According to r2SCAN+U, trigonal Ba₃NiGe₂O₈ in No. 164 has a n(Ba 5p) per atom summed over filled states of 5.9, a mean energy of the filled barium 5p states measured from the valence band edge of -10.22 eV, a n(Ni 3d) per atom summed over filled states of 8.2, a mean energy of the filled nickel 3d states measured from the valence band edge of -2.54 eV, a n(Ge 4s) per atom summed over filled states of 0.5 and a mean energy of the filled germanium 4s states measured from the valence band edge of -6.37 eV.
According to r2SCAN+rVV10, monoclinic K₂Bi₈Se₁₃ in No. 12 (calculated at 300 K) has a frequency ω at which the normalized cumulative κL reaches 50% of 24 cm-1 and a frequency ω at which the normalized cumulative κL reaches 90% of 69 cm-1.
According to r2SCAN+U+rVV10, monoclinic Fe₂PdBr₈ in No. 12 has an average Bader volume of Fe of 12.5 Å3, an average Bader volume of Pd of 18.4 Å3 and an average Bader volume of Br of 36.6 Å3.
At the HSE06 hybrid DFT level, tetragonal Sr₁₀Co₄N₉ in No. 85 shows a theoretical lowest direct bandgap of 1.01 eV.
According to r2SCAN with HSE06 band edges, an Y_Hf center in ordered Hf₀.₅Zr₀.₅O₂ in No. 4 has a number of unpaired electrons in the +1 charge state of 0.00, a number of unpaired electrons in the 0 charge state of 1 and a number of unpaired electrons in the -1 charge state of 0.00.
According to r2SCAN meta-GGA, monoclinic NiHf₄S₈ in No. 12 has a dNN(Ni–S) of 2.47 Å and a dNN(Hf–S) of 2.50 Å.
According to r2SCAN+rVV10, triclinic C₁₂H₉ClFNO₃ in No. 2 has a stiffness matrix element C11 of 20.1 GPa, a stiffness matrix element C12 of 10.6 GPa, a stiffness matrix element C13 of 6.4 GPa, a stiffness matrix element C22 of 50.1 GPa, a stiffness matrix element C23 of 7.3 GPa and a stiffness matrix element C33 of 39.8 GPa.
According to r2SCAN meta-GGA, the (111) surface of ZrSn2 in Fddd (ending in Sn over Sn and Zr) has a work function Φ of 4.23 eV.